Computed values

vdW-DF2 run on NiAs-type niobium(II) sulfide finished: conventional cell volume (Z = 2) = 68.29 Å³
DFT (r2SCAN) run on barium metaantimonate (BaSb2O6) [C2/m, monoclinic] finished: unit-cell volume (Z = 2) = 290.5 Å³
DFT (r2SCAN) run on La4Tl3 intermetallic [I4/mmm, tetragonal] finished: volume of the conventional unit cell = 458.2 Å³, number of atoms in the cell = 14, volume per atom = 32.73 Å³
DFT (r2SCAN) run on Cd2 Hg3 Se2 Te3 [Cm, monoclinic] finished: cell volume V = 659.9 Å³, number of formula units Z = 2, volume per atom = 32.99 Å³